Crystal; Space group; Theory; Net magnetic moment [μB per atom]
KTlPb2S3; Cc; r2SCAN+rVV10; 0.0